Simulation summary

Ba2YF8 (C2/m, #12) | DFT (r2SCAN) | number of 5p electrons per barium atom in filled states 5.9 | occupied Ba 5p band center relative to the Fermi level -8.23 eV | number of 4d electrons per yttrium atom in filled states 0.9 | occupied Y 4d band center relative to the Fermi level -2.11 eV | number of 2p electrons per fluorine atom in filled states 5.6 | occupied F 2p band center relative to the Fermi level -1.33 eV
NiFe2V3(PO4)6 (P1, #1) | r2SCAN+U | number of 3d electrons per nickel atom in filled states 8.2 | occupied Ni 3d band centre relative to the VBM -2.62 eV | number of 3d electrons per iron atom in filled states 6.1 | occupied Fe 3d band centre relative to the VBM -3.55 eV | number of 3d electrons per vanadium atom in filled states 2.9 | occupied V 3d band centre relative to the VBM -4.21 eV
BaPtP (P21/c, #14) | r2SCAN+rVV10 | number of 5p electrons per barium atom in filled states 6.0 | occupied Ba 5p band center relative to the Fermi level -13.96 eV | number of 5d electrons per platinum atom in filled states 9.1 | occupied Pt 5d band center relative to the Fermi level -3.97 eV | number of 3p electrons per phosphorus atom in filled states 4.2 | occupied P 3p band center relative to the Fermi level -3.70 eV
Y14Ge4O29F5 (P1, #1) | DFT (r2SCAN) | number of 4d electrons per yttrium atom in filled states 1.1 | occupied Y 4d band centre relative to the VBM -2.56 eV | number of 4s electrons per germanium atom in filled states 0.5 | occupied Ge 4s band centre relative to the VBM -6.52 eV | number of 4p electrons per germanium atom in filled states 1.0 | occupied Ge 4p band centre relative to the VBM -3.66 eV